Calculated properties

HSE06 with spin–orbit coupling predicts that negative charge carriers (e⁻) in C2H4AgN5O5 (Cc, #9) (remark: The electrons are so heavy that they may hop rather than move in bands, which the calculation assumes) has a peak thermoelectric power factor per relaxation time at room temperature of 6.0 ×10¹⁰ W/(m K² s), a peak thermoelectric power factor per relaxation time at 600 K of 6.9 ×10¹⁰ W/(m K² s) and a peak thermoelectric power factor per relaxation time at 900 K of 6.8 ×10¹⁰ W/(m K² s).
HSE06 with spin–orbit coupling predicts that electrons in Ag2BeSiSe4 (I-4) has a peak thermoelectric power factor per relaxation time at room temperature of 1.7 ×10¹⁰ W/(m K² s), a peak thermoelectric power factor per relaxation time at 600 K of 6.3 ×10¹⁰ W/(m K² s) and a peak thermoelectric power factor per relaxation time at 900 K of 16 ×10¹⁰ W/(m K² s).
HSE06 with spin–orbit coupling predicts that positive charge carriers (holes) in Bi4MgO8 (P-1, #2) has a peak thermoelectric power factor per relaxation time at room temperature of 13 ×10¹⁰ W/(m K² s), a peak thermoelectric power factor per relaxation time at 600 K of 26 ×10¹⁰ W/(m K² s) and a peak thermoelectric power factor per relaxation time at 900 K of 32 ×10¹⁰ W/(m K² s).
HSE06 with spin–orbit coupling predicts that positive charge carriers (holes) in Mg3PN (P4/mbm, #127) has a peak thermoelectric power factor per relaxation time at room temperature of 6.7 ×10¹⁰ W/(m K² s), a peak thermoelectric power factor per relaxation time at 600 K of 19 ×10¹⁰ W/(m K² s) and a peak thermoelectric power factor per relaxation time at 900 K of 46 ×10¹⁰ W/(m K² s).
r²SCAN with spin–orbit coupling predicts that positive charge carriers (holes) in DyNiSb (F-43m, #216) (remark: The undoped crystal's own electrons and holes change the coefficient by 10 μV/K or more up to 10¹⁹ per cm³ at 600 K and up to 10²⁰ at 900 K, and the second set's often at heavier doping and lower temperature too. Those values hang on the gap, and on giving electrons and holes the same relaxation time. In the DFT code and without spin-orbit coupling, HSE06 gives these bands a gap of 0.45 eV) has a peak thermoelectric power factor per relaxation time at room temperature of 9.9 ×10¹⁰ W/(m K² s), a peak thermoelectric power factor per relaxation time at 600 K of 28 ×10¹⁰ W/(m K² s) and a peak thermoelectric power factor per relaxation time at 900 K of 49 ×10¹⁰ W/(m K² s).
HSE06 with spin–orbit coupling predicts that negative charge carriers (e⁻) in Ca(PF6)F (P-1, #2) has a peak thermoelectric power factor per relaxation time at room temperature of 3.3 ×10¹⁰ W/(m K² s), a peak thermoelectric power factor per relaxation time at 600 K of 9.1 ×10¹⁰ W/(m K² s) and a peak thermoelectric power factor per relaxation time at 900 K of 16 ×10¹⁰ W/(m K² s).
HSE06 with spin–orbit coupling gives positive charge carriers (holes) in Y2MgTe4 (C2/m, #12) a largest ratio of power factor to scattering time at room temperature with a thermopower of at least 100 μV/K in magnitude of 5.3 ×10¹⁰ W/(m K² s).
HSE06 with spin–orbit coupling gives negative charge carriers (e⁻) in rock-salt strontium selenide (Fm-3m, #225) a peak thermoelectric power factor per relaxation time at room temperature of 10 ×10¹⁰ W/(m K² s), a peak thermoelectric power factor per relaxation time at 600 K of 28 ×10¹⁰ W/(m K² s) and a peak thermoelectric power factor per relaxation time at 900 K of 50 ×10¹⁰ W/(m K² s).
r²SCAN with spin–orbit coupling gives positive charge carriers (holes) in BiSb3Te3S3 (Cm, #8) (remark: The undoped crystal's own electrons and holes change the coefficient by 10 μV/K or more up to 10¹⁸ per cm³ at 300 K, up to 10¹⁹ at 600 K and up to 10¹⁹ at 900 K, and the second set's often at heavier doping and lower temperature too. Those values, of which some even have their sign reversed, hang on the gap, and on giving electrons and holes the same relaxation time. r2SCAN usually makes a gap too narrow. HSE06 gives these bands a gap of 0.27 eV) a largest ratio of power factor to scattering time at room temperature with a thermopower of at least 100 μV/K in magnitude of 1.5 ×10¹⁰ W/(m K² s).
r²SCAN with spin–orbit coupling gives negative charge carriers (e⁻) in strontium thioaluminate (SrAl2S4) (Cccm, #66) a peak thermoelectric power factor per relaxation time at room temperature of 7.3 ×10¹⁰ W/(m K² s), a peak thermoelectric power factor per relaxation time at 600 K of 20 ×10¹⁰ W/(m K² s) and a peak thermoelectric power factor per relaxation time at 900 K of 31 ×10¹⁰ W/(m K² s).
r²SCAN with spin–orbit coupling gives positive charge carriers (holes) in calcium tetrafluoroborate (Ca(BF4)2) (C2/m, #12) (remark: The holes are so heavy that they may hop rather than move in bands, which the calculation assumes) a peak thermoelectric power factor per relaxation time at room temperature of 7.8 ×10¹⁰ W/(m K² s), a peak thermoelectric power factor per relaxation time at 600 K of 7.2 ×10¹⁰ W/(m K² s) and a peak thermoelectric power factor per relaxation time at 900 K of 6.2 ×10¹⁰ W/(m K² s).
r²SCAN with spin–orbit coupling predicts that positive charge carriers (holes) in C6H6N4O3Pb (P-1, #2) has a peak thermoelectric power factor per relaxation time at room temperature of 8.0 ×10¹⁰ W/(m K² s), a peak thermoelectric power factor per relaxation time at 600 K of 9.2 ×10¹⁰ W/(m K² s) and a peak thermoelectric power factor per relaxation time at 900 K of 9.7 ×10¹⁰ W/(m K² s).
r²SCAN with spin–orbit coupling predicts that positive charge carriers (holes) in SrAgScS3 (P2_1/m, #11) (remark: The undoped crystal's own electrons and holes change the coefficient by 10 μV/K or more up to 10¹⁸ per cm³ at 900 K, and the second set's often at heavier doping and lower temperature too. Those values hang on the gap, and on giving electrons and holes the same relaxation time. r2SCAN usually makes a gap too narrow. HSE06 gives these bands a gap of 1.61 eV) has a peak thermoelectric power factor per relaxation time at room temperature of 6.9 ×10¹⁰ W/(m K² s), a peak thermoelectric power factor per relaxation time at 600 K of 14 ×10¹⁰ W/(m K² s) and a peak thermoelectric power factor per relaxation time at 900 K of 19 ×10¹⁰ W/(m K² s).
r²SCAN with spin–orbit coupling gives negative charge carriers (e⁻) in Sr3TeSe2 (Immm, #71) a peak thermoelectric power factor per relaxation time at room temperature of 10 ×10¹⁰ W/(m K² s), a peak thermoelectric power factor per relaxation time at 600 K of 27 ×10¹⁰ W/(m K² s) and a peak thermoelectric power factor per relaxation time at 900 K of 47 ×10¹⁰ W/(m K² s).
r²SCAN with spin–orbit coupling gives negative charge carriers (e⁻) in BaMo2O5(SeO3)2 (Cmc2_1, #36) a peak thermoelectric power factor per relaxation time at room temperature of 5.1 ×10¹⁰ W/(m K² s), a peak thermoelectric power factor per relaxation time at 600 K of 5.6 ×10¹⁰ W/(m K² s) and a peak thermoelectric power factor per relaxation time at 900 K of 4.7 ×10¹⁰ W/(m K² s).
r²SCAN with spin–orbit coupling gives positive charge carriers (holes) in Y5ScN6 (C2/m, #12) (remark: The undoped crystal's own electrons and holes change the coefficient by 10 μV/K or more up to 10¹⁸ per cm³ at 600 K and up to 10¹⁹ at 900 K, and the second set's often at heavier doping and lower temperature too. Those values, of which some even have their sign reversed, hang on the gap, and on giving electrons and holes the same relaxation time. r2SCAN usually makes a gap too narrow. HSE06 gives these bands a gap of 1.05 eV) a largest ratio of power factor to scattering time at 600 K with a thermopower of at least 100 μV/K in magnitude of 36 ×10¹⁰ W/(m K² s).